Formula & Theory & Remark & Result \\
\hline
Fm-3m AgBr(111) on P-3m1 Pd3P2S8(0001) & r²SCAN+rVV10 with HSE06 band edges & - & ΔE_v (AgBr relative to Pd3P2S8) 1.10 eV; ΔE_c (AgBr relative to Pd3P2S8) 0.52 eV \\
ZnSnAs2(110) deposited on AlInAs2(112) [zincblende (110)], fit 2 & r²SCAN+rVV10 & not checked against measurements & ΔE_v (ZnSnAs2 relative to AlInAs2) 0.28 eV; ΔE_c (ZnSnAs2 relative to AlInAs2) -0.57 eV \\
Fm-3m BaF2(111) on F-43m InP(111)B, fit 2 & r²SCAN+rVV10 with HSE06 band edges & - & ΔE_v (BaF2 relative to InP) -4.66 eV; ΔE_c (BaF2 relative to InP) 2.80 eV \\
PbS(100) deposited on ScF3(100) & r²SCAN+rVV10 with HSE06 band edges & - & ΔE_v (PbS relative to ScF3) 5.64 eV; ΔE_c (PbS relative to ScF3) -2.71 eV \\
LaP(100) deposited on HfS3(001) & r²SCAN+rVV10 with HSE06 band edges & - & ΔE_v (LaP relative to HfS3) 1.26 eV; ΔE_c (LaP relative to HfS3) -0.60 eV \\
AlGaAs2(100) [zincblende (110)] deposited on GaP(110) & r²SCAN+rVV10 with dielectric-dependent hybrid r²SCAN band edges & not checked against measurements & ΔE_v (AlGaAs2 relative to GaP) 0.28 eV; ΔE_c (AlGaAs2 relative to GaP) -0.17 eV \\
MgSb2O6(100) deposited on PbSe(100) & r²SCAN+rVV10 with HSE06 band edges & - & ΔE_v (MgSb2O6 relative to PbSe) -3.36 eV \\
InGaSb2(100) [zincblende (110)] deposited on MgWO4(010) & r²SCAN+rVV10 with HSE06 band edges & - & ΔE_v (InGaSb2 relative to MgWO4) 3.19 eV \\
P21/c As2Se3(010) on P63/mmc WSe2(0001) & r²SCAN+rVV10 with HSE06 band edges & - & ΔE_v (As2Se3 relative to WSe2) -0.48 eV; ΔE_c (As2Se3 relative to WSe2) 0.07 eV \\
BeO(10-10) deposited on MgB4(001) & r²SCAN+rVV10 with HSE06 band edges & - & ΔE_v (BeO relative to MgB4) -4.92 eV; ΔE_c (BeO relative to MgB4) 4.00 eV \\
SrCl2(110) deposited on RbErS2(10-14) & r²SCAN+rVV10 with HSE06 band edges & 4f levels left out & ΔE_v (SrCl2 relative to RbErS2) -2.22 eV; ΔE_c (SrCl2 relative to RbErS2) 1.27 eV \\
Ca2AsI(0001) deposited on SrCuAs(11-20) & r²SCAN+rVV10 with HSE06 band edges & - & ΔE_v (Ca2AsI relative to SrCuAs) -1.71 eV; ΔE_c (Ca2AsI relative to SrCuAs) -0.13 eV \\